DFT results

Formula, Case, measured, Theory, Longitudinal wave speed c_L in a polycrystal [km/s], "Speed of sound (shear waves, polycrystal) [km/s]", Debye temperature Θ_D from the average sound velocity [K]
fcc Al, under 2.5 GPa pressure, "Al (Fm-3m) at ambient pressure: longitudinal speed of sound 6.4 km/s (plate (bulk) velocity), transverse speed of sound 3.13 km/s (at 5 MHz), Debye temperature 395 K (from electrical resistivity)", PET-OMAD-S (machine-learned potential), 7.067, 3.801, 504.6